Formula, Space group, Theory, Result
Ti2ZrHfSe8, #10, r²SCAN+D3(BJ), unit cell volume (12 atoms) 283.1 Å³
C4H6N6S3, #15, r²SCAN+D3(BJ), unit cell volume (Z = 4) 890.2 Å³
InGa2Sn, Fm-3m, DFT (r2SCAN), unit cell volume 364.1 Å³; number of formula units Z 4
cesium fluoride, #216, DFT (r2SCAN), unit cell volume (Z = 4) 284.5 Å³
ZnMn2(PO4)2·H2O, #14, r²SCAN+U, unit cell volume 693.1 Å³; number of formula units Z 4
Ba2NiPtGe6, Amm2, DFT (PBEsol), unit cell volume 407.5 Å³; number of atoms in the cell 20; volume per atom 20.38 Å³
silver antimonate, #163, r²SCAN+rVV10, unit cell volume (20 atoms) 272.6 Å³
Pt2NbLi, #123, DFT (PBEsol), unit cell volume (Z = 1) 56.61 Å³
NbReO10P2, #2, DFT (r2SCAN), unit cell volume 173.6 Å³; number of atoms in the cell 14
Sn2Ni2SrO7, #139, r²SCAN+U, unit cell volume (24 atoms) 285.6 Å³
AlFe6Ge2, #189, DFT (PBEsol), unit cell volume (9 atoms) 106.3 Å³; volume per atom 11.81 Å³
IrSbTe, #29, MACE-MPA-0 (machine-learned potential), unit cell volume 271.7 Å³; number of atoms in the cell 12
TaK2SCl5, #107, PET-MAD-S 1.6+D3(BJ) (machine-learned potential), unit cell volume (18 atoms) 469.0 Å³
ScK2CsP2O8, #164, SevenNet-l3i5 (machine-learned potential), unit cell volume 214.9 Å³; number of atoms in the cell 14
Bi3Te, #25, r²SCAN+rVV10, unit cell volume 134.9 Å³; number of atoms in the cell 4
AlCd8MgAg15Ge7Se32, #1, HSEsol, unit cell volume 1645 Å³; number of atoms in the cell 64; volume per atom 25.70 Å³
MoTi2Al, Fm-3m, DFT (PBEsol), unit cell volume 248.7 Å³; number of atoms in the cell 16
Ru2TaSc, #225, DFT (r2SCAN), unit cell volume 253.4 Å³; number of atoms in the cell 16
NaKS, #62, HSEsol, unit cell volume 292.2 Å³; number of formula units Z 4
WVC2, Pmm2, HISS, unit cell volume 38.24 Å³; number of formula units Z 1
Al3V2Hf3, #193, MACE-MPA-0 (machine-learned potential), unit cell volume (16 atoms) 278.7 Å³
CrNb5, #65, MACE-MPA-0 (machine-learned potential), unit cell volume (12 atoms) 205.1 Å³
Ga2PdRhSc4, #166, DFT (r2SCAN), "unit cell volume (hexagonal axes, 24 atoms) 432.7 Å³"
Hg2CdMgTe4, #25, DFT (PBEsol), unit cell volume (8 atoms) 273.5 Å³; volume per atom 34.19 Å³